Simulation summary

Ba2AlNbO6 (space group P4/mmm) was studied in PBEsol, where its unit-cell volume equals 126.8 Å³ and its number of atoms in the cell equals 10.
Within PBEsol, CsCl-type LaIn is found to have a unit-cell volume (Z = 1) of 59.10 Å³ and a volume per atom of 29.55 Å³.
AlSiCN (space group Pmn21) was studied in r²SCAN+rVV10, where its unit-cell volume equals 82.88 Å³, its number of formula units Z equals 2 and its volume per atom equals 10.36 Å³.
ordered SrRu2SiAs0.5P0.5 (space group Amm2) was studied in AM05, where its unit-cell volume equals 354.4 Å³ and its number of atoms in the cell equals 20.